Simulation summary

compound & symmetry & system & theory & remark & result \\
\hline
Sr2MgPt3Ge4 & P-4m2 & - & r2SCAN meta-GGA & - & resistivity × MFP, worst axis 22.9 ×10⁻¹⁶ Ω m² \\
Mg₆CrS₈ & Fm3̄m & - & r2SCAN meta-GGA & - & vibrational free energy at 50 K 40 meV atom⁻¹; vibrational free energy at 100 K 38 meV atom⁻¹; vibrational free energy at 200 K 25 meV atom⁻¹; vibrational free energy at 298 K 1 meV atom⁻¹; vibrational free energy at 600 K -111 meV atom⁻¹; vibrational free energy at 1000 K -320 meV atom⁻¹ \\
Sr₂MgPd₃Al₄ & P4̄m2 & - & r2SCAN meta-GGA & - & modulus of rigidity 18.4 GPa; Young modulus 50.8 GPa; negative ratio of transverse to axial strain 0.38; mass per unit volume 4.96 g/cc; bulk modulus −V(∂P/∂V) 70.7 GPa; A^U 2.2 \\
Sr₂₂Nb₁₀O₄₇ & P1 & - & r²SCAN shifted to the HSE06 gap & - & long-wavelength limit of the optical refractive index n∞ 1.92; clamped-ion dielectric permittivity ε(∞) 3.70; index of refraction n for 589 nm light 1.96; Δn (long-wavelength limit) 0.022; birefringence (λ = 589 nm) 0.024; Abbe number 35 \\
TcMn₄Ge₃ & P3̄1m & - & r2SCAN meta-GGA & - & lowest antisite pair formation energy 0.08 eV \\
Ca₂P₂O₇·2H₂O & P1̄ & - & r2SCAN meta-GGA & - & mean atoms-in-molecules (AIM) basin volume for Ca 12.1 Å^3; mean atoms-in-molecules (AIM) basin volume for H 1.8 Å^3; mean atoms-in-molecules (AIM) basin volume for P 2.8 Å^3; mean atoms-in-molecules (AIM) basin volume for O 16.3 Å^3 \\
Ni4SeS3 & P-6m2 & (10-13) surface & r2SCAN meta-GGA & may be polar & γ_surf 0.79 J m-2 \\
C₁₀H₁₄FeN₄O₁₂ & P1̄ & at 4 GPa & B1WC & - & highest spin moment of any atom 3.701 Bohr magnetons \\